Simulation summary

Formula & Space group & Case & Method & Remark & Result & expt. \\
\hline
Mg8Rh2Ga & C2/m & - & r²SCAN & - & unscreened free-carrier plasma energy ħω_p 4.02 eV; lowest of the three principal unscreened plasma energies 3.58 eV; lowest volume plasmon energy E$_p$ 12.92 eV; localised surface plasmon Q factor (−ε$_1$/ε$_2$) for 633 nm light 0.41; α$_s$ (opaque sample) 33 %; visible light transmission (VLT) through a 10 nm film 19 % & - \\
SrMg3TiN4 & I41/a & V on Mg's site, site 16f at 0.02 0.41 0.06 & r²SCAN with HSE06 band edges & - & 0–0 transition energy for electron capture starting from charge state +3 1.88 eV; d$_{FC}$ (electron capture, initial charge state +3) 0.64 eV; mean phonon energy ħω for electron capture at q = +3 79 meV; S (Huang–Rhys, lower bound) for e⁻ capture at q = +3 8.2; classical CC-diagram barrier to nonradiative electron trapping by a defect of charge +3 0.59 eV; free-to-bound emission peak (radiative electron capture, initial q = +3) 1.24 eV & - \\
Ba-Pt-Sn compound BaPtSn$_3$ & I4mm, #107 & - & r²SCAN & - & (1/ρ)(dρ/dT) at room temperature 0.35 % per K; resistivity ρ at T = 77 K 4.4 μΩ·cm; 300 K resistivity of a 8 nm line along the most conductive of the three axes 42 μΩ·cm; electronic mean free path λ at room temperature weighted by contribution to the current 11 nm; transport relaxation time τ$_{tr}$ (Drude model, 300 K) 12 fs; electronic part of the thermal conductivity at room temperature derived from the electrical resistivity via the W–F law 34 W/m-K & - \\
Ca-In-Ga compound CaIn$_2$Ga$_2$ & P$\bar{3}$m1, #164 & - & PET-OMAD-S (machine-learned potential) & - & volume per atom 24.5 Å3/atom & - \\
manganese iron silicide (Mn$_3$Fe$_8$Si$_5$) & Pm$\bar{3}$m, #221 & neutral vacant manganese site, Mn-rich & r²SCAN & ends as Fe on Mn's site beside a vacancy of Fe & E$_f$ 1.35 eV & - \\
ScInN2 & P-4m2 & - & PBEsol, with HSE06's band energies & - & share of electron resistivity from LA and TA phonon scattering (nearest 5%) 5 %; electron momentum relaxation time 120 fs; μ$_n$ from full matrix elements, maximum over axes 820 cm² V⁻¹ s⁻¹; magnitude of the Seebeck coefficient at an electron concentration of 10¹⁸ cm⁻³ in that model 290 μV/K; DOS effective mass m*$_d$ of electrons with HSE06 band energies 0.29 m0; basal-plane electron mobility (tetragonal, trigonal or hexagonal crystal) 820 cm² V⁻¹ s⁻¹ & - \\
NaCuHfS3 & Cmcm & - & r²SCAN & - & Cu–S nearest-neighbor distance 2.26 Å; Hf–S nearest-neighbor distance 2.56 Å; Na–S nearest-neighbor distance 2.90 Å & - \\
barium rhenium hydride (BaReH$_9$) & P6$_3$/mmc, #194 & (10$\bar{1}$0) face, top layer H, then 4 H, Re and 2 H, from the bulk band edges & HSE & - & VBM depth below vacuum 8.19 eV & - \\
Sc$_6$GeAs$_2$Te$_3$ & P$\bar{1}$, #2 & neutral germanium on the scandium site (next to 2 As, 1 Ge and 3 Te), supercell size: 36 atoms, reference: pure elements & r²SCAN+SOC & doubtful: it includes the strain energy of another functional's geometry & E$_f$ 3.06 eV & - \\
MgGa$_2$GeO$_6$(1 1 0) slab & C2/c, #15 & 12.9 Å slab & DFT-LDA & - & VBM depth below vacuum 7.68 eV & - \\
In$_5$N$_3$As$_2$ & R$\bar{3}$m, #166 & - & GGA-PBEsol & - & incompressibility 110 GPa & - \\
CdHf3N4 & Pm-3m & - & rSCAN & - & volume per atom 11.8 Å3/atom & - \\
LaY$_2$C$_3$O$_9$F$_3$ & Amm2, #38 & - & r²SCANh & doubtful: it includes the strain energy of another functional's geometry & mixing energy relative to LaCO$_3$F and YCO$_3$F in the P$\bar{6}$2m structure 8.659 meV/atom & - \\
vanadium molybdenum germanide (V$_2$MoGe$_2$) & P4/mbm, #127 & (110) in-plane biaxial strain of -1% & HSE & - & computed band gap E$_g$ 0.00 eV & - \\
Al$_3$NPSb & P3m1, #156 & fixed Ga$_3$NPSb cell & HISS & doubtful & electronic density of states near the Fermi level (within about 0.2 eV) 0.132 states/eV per atom & - \\
BaAl(BO$_3$)F$_2$ & P$\bar{6}$2c, #190 & temperature: 300 K & r²SCAN & - & intragrain lattice thermal conductivity along a for a grain size of 100 nm 2.7 W/m-K; b-axis κ$_{ph}$ within one 100 nm crystallite 2.7 W/m-K; c-axis κ$_{ph}$ within one 100 nm crystallite 2.1 W/m-K & - \\
cesium gallium hydride (CsGaH$_3$) & P$\bar{1}$, #2 & - & r²SCAN & - & average Bader volume of Cs 39.3 Å^3; average Bader volume of Ga 19.2 Å^3; average Bader volume of H 13.6 Å^3 & - \\
inverse spinel Zn$_2$SnO$_4$ & P4$_1$22, #91 & - & r²SCAN & - & number of electrons in occupied 2p states per O atom 5.2; occupied O 2p band center relative to the valence band maximum -2.69 eV & - \\
SrSi$_7$N$_{10}$ & Pc, #7 & - & r²SCAN shifted to the HSE06 gap & - & RI (long-wavelength limit) 1.95; electronic part of the relative permittivity (ε$_{el}$) 3.78; n(589 nm) 1.98; birefringence in the long-wavelength limit 0.015; Δn at 589 nm 0.016; Abbe number 45 & - \\
ZnBiAlSeTe3 & P1 & - & GGA-PBEsol & - & theoretical density 5.969 g cm⁻³; nearest-neighbor distance averaged over all atoms 2.586 Å; unit-cell parameter a 5.037 Å; cell length b 6.448 Å; lattice parameter c 7.276 Å; ⟨d$_{NN}$⟩ (Bi site, 4-fold coordination) 2.995 Å & - \\
scandium zirconium oxide (Sc$_2$Zr$_5$O$_{13}$) & R3, #146 & - & Boltzmann equation in r²SCAN & - & relative coherence contribution to the lattice thermal conductivity at room temperature (BTE, r2SCAN) 60.95 %; κ$_L$,max/κ$_L$,min at room temperature (r2SCAN, BTE) 1.16; lowest principal lattice thermal conductivity at room temperature from the phonon Boltzmann equation with r2SCAN force constants 1.81 W/m-K; ⟨Γ/ω⟩ (phonon BTE, r2SCAN, 300 K) 6.50 %; average lattice thermal conductivity at room temperature (r2SCAN) 1.9 W/m-K & - \\
MgLu$_2$GeO$_6$ & R3, #146 & - & GGA-PBEsol & - & lowest Γ-point phonon frequency excluding acoustic modes (imaginary reported as negative) 123.0 cm-1; relative permittivity ε$_r$ (electronic contribution, averaged over directions) 4.185; polarization-averaged long-wavelength refractive index 2.046; birefringence Δn (n$_e$ − n$_o$) -0.045 & - \\
Li$_3$MnSbO$_6$ & C2, #5 & - & r²SCAN+U & - & electron effective mass at 9° from the a axis 3.6 m0; m$_e$* at 9° from the ab-plane normal 13 m0; m$_e$*[010] 16 m0 & - \\
Sc2InAl3N6 & Pm & - & r²SCAN+SOC & doubtful: it includes the strain energy of another functional's geometry & formation energy from the elements -1.31 eV/atom & - \\
Ca-Pt-Al compound Ca$_2$Pt$_7$Al$_{12}$ & P$\bar{6}$, #174 & - & r²SCAN & - & volume-normalised absorption cross-section of a small spherical particle in water over 400–700 nm 19 μm²/μm³; volume-normalised absorption cross-section of a small spherical particle in water over 700–1350 nm 4.4 μm²/μm³ & - \\
non-crystalline Se-Ge-Si (25 at.% Ge and 6 at.% Si, balance Se) & - & - & a learned potential & - & mass per unit volume 3.729 g cm⁻³; atomic number density 30.213 atoms/nm³; mean number of nearest neighbours per atom 2.623 & - \\
NiPS$_3$ & C2/m, #12 & - & GGA-PBE & in its own antiferromagnetic order & net spin moment 0.00 μB per atom & - \\
zinc indium gallium oxide (ZnInGaO$_4$) & R3m, #160 & substitutional sulfur impurity at the oxygen site, Wyckoff site 3a, x = 0, y = 0, z = 0.36 & r²SCAN with HSE06 band edges & further charges may be stable & E(1+/0) - E$_{VBM}$ 0.95 eV; E$_{CBM}$ - E(1+/0) 2.06 eV & - \\
Ni-Sn compound Ni$_3$Sn$_4$ & C2/m, #12 & +3.6% shear deformation between [010] and [100] & HSE & - & computed band gap E$_g$ 0.00 eV & unstrained Ni3Sn4 (C2/m): band gap = 0 eV (metallic, no gap) \\
Ga$_2$GeO$_5$ & Cmcm, #63 & vacant germanium site, at the defect's most favorable μ limit & r²SCAN with HSE06 band edges & - & formation energy at the VBM for charge state +1 4.26 eV; formation energy at the VBM for charge state -1 7.15 eV; formation energy at the VBM for charge state -2 9.93 eV; formation energy at the VBM for charge state -3 13.17 eV; formation energy at the VBM for charge state -4 16.77 eV & - \\
C8H6N2O2S4 & P-1 & at 6 GPa & r²SCAN+rVV10 & - & computed band gap E$_g$ 0.71 eV & - \\
Ba-Sr-In compound Ba$_2$Sr$_3$In$_6$ & P$\bar{6}$m2, #187 & - & r²SCAN & - & formation energy from the elements -0.53 eV/atom & - \\